Simulation summary

1. Ga₈Sb₇As (F4̄3m, cubic): r2SCAN+rVV10 cell volume 1772 Å³, number of formula units Z 4
2. LiNd₂RuO₆ (P2₁/c, monoclinic): DFT-r2SCAN cell volume (20 atoms) 240.0 Å³, volume per atom 12.00 Å³
3. CdGa₄Bi₄Se (R3m, rhombohedral): DFT-PBEsol cell volume (hexagonal axes, 30 atoms) 930.8 Å³
4. Zr2TiNi4Ge4 (Immm): MACE-MPA-0 (machine-learned potential) cell volume (22 atoms) 327.3 Å³
5. RbAgAsCl₆ (C2, monoclinic): DFT-r2SCAN cell volume (Z = 2) 562.9 Å³
6. Na2Mo2O7 (P21): r2SCAN+rVV10 cell volume (Z = 4) 533.3 Å³
7. BaSr₃Au (Pm3̄m, cubic): DFT-r2SCAN cell volume (5 atoms) 244.6 Å³
8. NpAu₂Si₂ (I4/mmm, tetragonal): OFR2 cell volume (Z = 2) 182.5 Å³
9. tetragonal CsAuI₃ perovskite (I4/mmm, tetragonal): optB86b-vdW cell volume 807.6 Å³, number of atoms in the cell 20
10. Ca₄MgSn₃ (I4/mcm, tetragonal): r2SCAN+rVV10 cell volume 953.0 Å³, number of atoms in the cell 32, volume per atom 29.78 Å³
11. ordered Sr₀.₅Ca₀.₅TiO₃ (I4̄2m, tetragonal): PET-OMat-S (machine-learned potential) cell volume (20 atoms) 237.3 Å³, volume per atom 11.86 Å³
12. ilmenite-type CdSnO₃: PBE+D3(BJ) cell volume (hexagonal axes, Z = 6) 402.0 Å³, volume per atom 13.40 Å³
13. BaIn₂P₂ (P2₁/m, monoclinic): DFT-r2SCAN cell volume (Z = 4) 555.0 Å³
14. Au₄Sn₂BiSb (Cccm, orthorhombic): DFT-PBEsol cell volume 740.4 Å³, number of formula units Z 4
15. YTeF (P63mc): DFT-r2SCAN cell volume (Z = 2) 145.2 Å³
16. SrHgSn (P6₃mc, hexagonal): DFT-HSE06 cell volume (6 atoms) 174.8 Å³, volume per atom 29.13 Å³